DFT results

We ran PBE on purple plague (AuAl2) and found that its volume of the conventional unit cell (Z = 4) is 222.4 Å³.
When orthorhombic Tl2TiO3 in Pnma, No. 62 is calculated with r²SCAN+rVV10, the conventional cell volume is 446.9 Å³ and the number of atoms in the cell is 24.
When tetragonal Ba2Ca8Mg in P4/mmm, No. 123 is calculated with r2SCAN, the unit-cell volume is 513.7 Å³ and the number of atoms in the cell is 11.
We ran r2SCAN on rhombohedral Mn2(CN2)N in R-3m, No. 166 and found that its volume of the conventional unit cell (hexagonal axes) is 184.5 Å³, its number of formula units Z is 3 and its volume per atom is 10.25 Å³.
We ran PBE on C in Fd-3m and found that its conventional cell volume is 45.53 Å³ and its number of atoms in the cell is 8.
We ran r2SCAN on trigonal SrVTeO6 in P312, No. 149 and found that its cell volume V (9 atoms) is 123.6 Å³.
When Cs2RbI3 in Immm is calculated with PBEsol, the unit-cell volume (Z = 2) is 640.7 Å³.
When GaN is calculated with HSE06, the unit-cell volume is 45.48 Å³, the number of atoms in the cell is 4 and the volume per atom is 11.37 Å³.
We ran PBEsol+D3 on cubic ordered NaBr0.75Cl0.25 in Pm-3m, No. 221 and found that its conventional cell volume is 194.5 Å³ and its number of atoms in the cell is 8.
We ran MACE-MPA-0 (machine-learned potential) on tetragonal CoIn2Ni in P4/mmm, No. 123 and found that its unit-cell volume (4 atoms) is 61.75 Å³.
When monoclinic C4H6CuN6Na2O4 in P2/c, No. 13 is calculated with r²SCAN+rVV10, the unit cell volume (46 atoms) is 488.5 Å³.
When Cs4Ni3F12 in P2/m is calculated with r²SCAN+U, the cell volume is 340.9 Å³ and the number of atoms in the cell is 19.
When orthorhombic MgSe in Cmc21, No. 36 is calculated with MACE-MPA-0 (machine-learned potential), the volume of the unit cell (8 atoms) is 216.9 Å³.
We ran PET-OMat-S (machine-learned potential) on Ni and found that its cell volume (4 atoms) is 43.06 Å³.
We ran HSEsol+SOC on YAu3P in I4mm and found that its volume of the unit cell (10 atoms) is 187.8 Å³.
When orthorhombic Sc4CBiPb in Cmcm, No. 63 is calculated with HSE06, the unit cell volume (Z = 4) is 605.0 Å³ and the volume per atom is 21.61 Å³.
We ran PBEsol on trigonal AlAg in P3m1, No. 156 and found that its unit cell volume (Z = 2) is 65.33 Å³.
We ran rVV10 on bismuthinite (Bi2S3) in Pnma, No. 62 and found that its unit cell volume is 520.0 Å³ and its number of atoms in the cell is 20.
We ran r2SCAN on tetragonal HfRhIrGa in I-4m2, No. 119 and found that its unit-cell volume is 123.5 Å³ and its number of atoms in the cell is 8.
We ran r2SCAN on rhombohedral ordered Sr0.5Ca0.5Br in R-3m, No. 166 and found that its volume of the conventional unit cell (hexagonal axes) is 484.2 Å³ and its number of atoms in the cell is 12.
We ran PW91 on L10 PdZn in P4/mmm, No. 123 and found that its cell volume V is 28.62 Å³ and its number of formula units Z is 1.
We ran PBEsol on cubic MgCo2 in Fd-3m, No. 227 and found that its unit-cell volume (Z = 8) is 307.3 Å³.
When ZrTiSi in P4/nmm is calculated with HISS, the volume of the unit cell (Z = 2) is 106.1 Å³.
We ran PBEsol on Ca2AlC4 in I4/mmm and found that its volume of the unit cell (14 atoms) is 193.5 Å³.
When tetragonal AgAuCaGeTe4 in I-4, No. 82 is calculated with PBEsol, the volume of the unit cell (Z = 2) is 527.2 Å³ and the volume per atom is 32.95 Å³.
We ran r2SCAN on tetragonal HfZrZn2Ga4 in I4/mmm, No. 139 and found that its unit cell volume is 261.9 Å³, its number of formula units Z is 2 and its volume per atom is 16.37 Å³.
We ran OFR2 on monoclinic Na2YAsO4 in P2/m, No. 10 and found that its unit cell volume (8 atoms) is 102.2 Å³.
When monoclinic ZnTiNb2O8 in C2/c, No. 15 is calculated with r²SCAN+rVV10, the unit cell volume is 525.1 Å³ and the number of formula units Z is 4.
When trigonal Ca24Co5AlO36 in P-3, No. 147 is calculated with r²SCAN+U, the cell volume is 797.3 Å³ and the number of atoms in the cell is 66.
We ran HSE06 on monoclinic TiVMoRuN2 in C2, No. 5 and found that its conventional cell volume (Z = 2) is 133.1 Å³.
When tetragonal Ti3MoNi2 in P4/mmm, No. 123 is calculated with SevenNet-l3i5 (machine-learned potential), the unit cell volume is 85.90 Å³ and the number of atoms in the cell is 6.
When tetragonal CoSc5S4 in I4/m, No. 87 is calculated with r2SCAN, the unit cell volume (20 atoms) is 363.2 Å³.